At the r²SCAN level, Mg3 Sr4 Zn2(110) surface (C2/m) (17.0 Å thin film) shows an electronic DOS in a window of about ±0.2 eV centered on the Fermi energy of 0.822 states/eV per atom.

At the r²SCAN level, Ge1 O7 Si1 Sn1 Zr1 (P1) shows a softest optical mode frequency at q = 0 (negative if unstable) of 71.43 cm^-1.

According to WC, orthorhombic VIr has an electronic DOS in a window of about ±0.4 eV centered on the Fermi energy of 0.753 states/eV per atom.

At the HSE level, Au1 Ni4 (C2/m) shows a formation energy per atom of 0.00 eV atom⁻¹.